DFT (r2SCAN) predicts that tetragonal Bi2LaLi (space group P4/nmm) has a room-temperature resistivity of 36.0 μΩ·cm. DFT (r2SCAN) gives cubic LiBa (space group Pm-3m) a room-temperature resistivity of 35.2 μΩ·cm. DFT (r2SCAN) predicts that trigonal Sc2PCl2 (space group P-3m1) has a room-temperature resistivity of 27.1 μΩ·cm. DFT (PBEsol) gives hexagonal WSi (space group P-6m2) a room-temperature resistivity of 14.1 μΩ·cm.